DFT results

With r²SCAN, we obtain for Mo3Al2Ge4 (space group C2) a Bader partial charge averaged over Mo sites of -0.24 e, a Bader partial charge averaged over Al sites of 1.54 e and a Bader partial charge averaged over Ge sites of -0.59 e.